Calculated properties

* ordered Zr$_{0.5}$Ti$_{0.5}$O$_2$ (P2$_1$, #4): MACE-MPA-0 (machine-learned potential) volume of the unit cell (12 atoms) 133.4 Å³
* LiAl5Te8 (P-42m): r²SCAN volume of the conventional unit cell (Z = 1) 445.1 Å³
* NbN (Fm-3m): r²SCAN+rVV10 unit-cell volume 87.63 Å³, number of atoms in the cell 8
* ordered KTa$_{0.5}$Nb$_{0.5}$O$_3$ (P4mm, #99): MACE-MPA-0 (machine-learned potential) unit cell volume 133.8 Å³, number of atoms in the cell 10
* CuNiMn$_2$S$_4$ (I-42m, #121): r²SCAN volume of the conventional unit cell (16 atoms) 302.4 Å³
* Nb$_2$V$_3$Al (R-3m, #166): r²SCAN cell volume (hexagonal axes) 273.8 Å³, number of atoms in the cell 18
* La2ZnO2 (I4/mmm): HSE unit cell volume (Z = 2) 220.9 Å³
* Ag$_2$SiO$_5$ (I4$_1$/a, #88): r²SCAN conventional cell volume (32 atoms) 406.7 Å³
* HoTaC2 (R-3m): r²SCAN unit cell volume (hexagonal axes, 12 atoms) 155.6 Å³
* CaHg$_2$ (P6/mmm, #191): r²SCAN cell volume V (3 atoms) 75.57 Å³
* ZrTiSi$_2$ (Pmn2$_1$, #31): GGA-PBE cell volume 130.8 Å³, number of formula units Z 2, volume per atom 16.35 Å³
* Rb$_2$Li$_2$SnO$_4$ (C2/m, #12): r²SCAN unit cell volume 244.6 Å³, number of atoms in the cell 18